Calculated properties

We ran DFT (r2SCAN) on amorphous Fe<sub>68</sub>Nb<sub>12</sub>Co<sub>8</sub>B<sub>12</sub> (remark: a learned potential made the glass; this method failed its lab check) and found that its lattice thermal conductivity κ<sub>L</sub> at room temperature is 0.88 W/(m·K).
When amorphous Co86B7Zr7 is calculated with DFT (r2SCAN) (remark: a learned potential made the glass; this method failed its lab check), the lattice thermal conductivity κ<sub>L</sub> at room temperature is 0.91 W/(m·K).
When amorphous Fe67B21W12 is calculated with DFT (r2SCAN) (remark: a learned potential made the glass; this method failed its lab check), the lattice thermal conductivity κ<sub>L</sub> at room temperature is 0.69 W/(m·K).